[DFT-PBEsol] InPdSb (space group P3m1, trigonal): unit cell volume (3 atoms) = 64.61 Å³
[vdW-DF-cx] ZnPd (space group Pmmn, orthorhombic): unit cell volume (Z = 2) = 56.01 Å³
[r2SCAN+rVV10] La8CN3 (space group C2/m): unit cell volume = 632.2 Å³, number of atoms in the cell = 24, volume per atom = 26.34 Å³
[DFT-r2SCAN] Al4Y5 (space group C2/m, monoclinic): unit cell volume = 471.8 Å³, number of formula units Z = 2, volume per atom = 26.21 Å³
[SCAN+rVV10] Pt3AgCa2 (space group R-3m, rhombohedral): unit cell volume (hexagonal axes) = 333.8 Å³, number of formula units Z = 3
[DFT-r2SCAN] Ga2GeSe5 (space group Cmcm, orthorhombic): unit cell volume = 888.1 Å³, number of atoms in the cell = 32
[DFT-PBEsol] K2CAs2 (space group I4/mmm): unit cell volume = 376.5 Å³, number of atoms in the cell = 10, volume per atom = 37.65 Å³
[DFT (LDA)] InCuPdHf (space group F-43m, cubic): unit cell volume (Z = 4) = 256.2 Å³
[DFT-r2SCAN] UCa4K2Si4O16 (space group P-1, triclinic): unit cell volume = 391.2 Å³, number of atoms in the cell = 27, volume per atom = 14.49 Å³
[DFT-r2SCAN] Ti2VTa3Ge3 (space group Amm2): unit cell volume (18 atoms) = 287.6 Å³, volume per atom = 15.98 Å³
[B3LYP] Hg7Mg8SiO16 (space group C2/m, monoclinic): unit cell volume = 877.4 Å³, number of atoms in the cell = 64
[PET-OMat-S+D3(BJ) (machine-learned potential)] monochlorogermane (space group Cmc21, orthorhombic): unit cell volume (20 atoms) = 316.7 Å³
[DFT-PBEsol] NiAs-type MgSe (space group P63/mmc): unit cell volume = 81.00 Å³, number of atoms in the cell = 4, volume per atom = 20.25 Å³
[PBE+U] V2SrBaO7 (space group Immm, orthorhombic): unit cell volume = 588.7 Å³, number of atoms in the cell = 44, volume per atom = 13.38 Å³
[DFT-r2SCAN] Rh3Sc2Ge (space group P63/mmc, hexagonal): unit cell volume = 193.4 Å³, number of atoms in the cell = 12
[r2SCAN+rVV10] tantalum dioxide fluoride (space group Cmcm, orthorhombic): unit cell volume = 199.2 Å³, number of formula units Z = 4, volume per atom = 12.45 Å³
[r2SCAN+rVV10] SnGaO2Cl (space group P21/m, monoclinic): unit cell volume (10 atoms) = 199.5 Å³
[DFT-r2SCAN] Tc2PaY (space group Fm-3m, cubic): unit cell volume = 318.7 Å³, number of atoms in the cell = 16, volume per atom = 19.92 Å³
[rVV10] Heusler GaVCo2: unit cell volume (16 atoms) = 193.9 Å³, volume per atom = 12.12 Å³
[optB88-vdW] HgIn2Te2Se2 (space group P2): unit cell volume = 236.5 Å³, number of atoms in the cell = 7
[r2SCAN0] Ba16O15F (space group Im-3m, cubic): unit cell volume = 1344 Å³, number of atoms in the cell = 64
[PET-OMat-S (machine-learned potential)] SnMg4GeSi2N8 (space group P1, triclinic): unit cell volume = 191.6 Å³, number of formula units Z = 1
[DFT-r2SCAN] ditungsten trinitride (space group Cm, monoclinic): unit cell volume = 217.4 Å³, number of formula units Z = 4, volume per atom = 10.87 Å³
[r2SCAN+U] YbFe4Cm3O12 (space group Pm, monoclinic): unit cell volume = 233.0 Å³, number of atoms in the cell = 20, volume per atom = 11.65 Å³
[DFT-r2SCAN] 4H-ZnS (space group P63mc): unit cell volume (Z = 4) = 156.5 Å³, volume per atom = 19.56 Å³
[DFT-r2SCAN] Nb4EuS5 (space group P-6m2, hexagonal): unit cell volume = 171.1 Å³, number of formula units Z = 1, volume per atom = 17.11 Å³
[DFT-PBEsol] Hf3S (space group I-4, tetragonal): unit cell volume = 582.4 Å³, number of formula units Z = 8
[HISS+SOC] MoW2Ta2 (space group I4mm, tetragonal): unit cell volume (Z = 2) = 164.5 Å³
[RPBE] lutetium(III) fluoride (space group P-3m1, trigonal): unit cell volume = 59.36 Å³, number of atoms in the cell = 4
[PET-MAD-S 1.6 (machine-learned potential)] In2Li2RbCs3Br12 (space group R3m, rhombohedral): unit cell volume (hexagonal axes) = 1961 Å³, number of atoms in the cell = 60, volume per atom = 32.68 Å³
[DFT-PBE] B2 caesium bromide: unit cell volume (2 atoms) = 84.30 Å³
[DFT-r2SCAN] CuBiNa2Cl6 (space group R3, rhombohedral): unit cell volume (hexagonal axes) = 784.2 Å³, number of formula units Z = 3